First-principles data

At the r2SCAN level, Ge4 Zr5 [Pnma, orthorhombic] shows a cell volume V of 697.0 Å³ and a number of atoms in the cell of 36.

According to PET-MAD-S 1.6 (machine-learned potential), Nb2 P3 Ta1 [I4/mmm, tetragonal] has a cell volume (Z = 2) of 197.6 Å³ and a volume per atom of 16.47 Å³.

At the PET-OMat-S (machine-learned potential) level, Ag1 B2 Cu1 Se4 [P-1, triclinic] shows a cell volume V of 163.2 Å³ and a number of atoms in the cell of 8.

According to SevenNet-0 (machine-learned potential), Co3 Ru1 [P-3m1, trigonal] has a volume of the unit cell of 96.25 Å³ and a number of formula units Z of 2.

At the PBEsol level, Mo1 Sn1 V2 [Ama2, orthorhombic] shows a volume of the unit cell of 243.0 Å³ and a number of atoms in the cell of 16.

At the r2SCAN+rVV10 level, As2 Ba3 P1 [P-62m, hexagonal] shows a volume of the unit cell (Z = 2) of 416.9 Å³.

According to PBE, Al3 As5 Ga3 Sb1 [P3m1, trigonal] has a volume of the unit cell (12 atoms) of 296.7 Å³.

According to HSE06, Au1 Cu1 [Pm-3m, cubic] has a cell volume of 29.53 Å³ and a number of formula units Z of 1.